## La3Ir3Si (C2/m), 193Ir Mössbauer spectrum
r2SCAN meta-GGA results
average isomer shift relative to Ir metal: 1.71 mm/s

## TiTa2Ir9 (#123), 193Ir Mössbauer resonance
r2SCAN meta-GGA results
average isomer shift relative to Ir metal: 0.56 mm/s

## Ra4LaIr3O12 (C2/m), 193Ir Mössbauer spectrum
r2SCAN meta-GGA results
average isomer shift relative to Ir metal: -0.53 mm/s

## Sr2Ir4InSb3 (#115), 193Ir Mössbauer resonance
r2SCAN meta-GGA results
average isomer shift relative to Ir metal: -0.57 mm/s

## V4RuIr3 (Pmc21), 193Ir Mössbauer spectrum
r2SCAN meta-GGA results
average isomer shift relative to Ir metal: 1.30 mm/s

## V4FeIr5 (#123), 193Ir Mössbauer resonance
r2SCAN meta-GGA results
average isomer shift relative to Ir metal: 1.15 mm/s

## Ca2MnIr4Ga3 (P-4m2), 193Ir Mössbauer spectrum
r2SCAN meta-GGA results
average isomer shift relative to Ir metal: 0.57 mm/s

## Ti2Ir3Al (#65), 193Ir Mössbauer resonance
r2SCAN meta-GGA results
average isomer shift relative to Ir metal: 0.71 mm/s

## Sm3Ir2Si2 (#63), 193Ir Mössbauer resonance
r2SCAN meta-GGA results
average isomer shift relative to Ir metal: 1.16 mm/s

## Hf6VIr5 (#65), 193Ir Mössbauer resonance
r2SCAN meta-GGA results
average isomer shift relative to Ir metal: 1.40 mm/s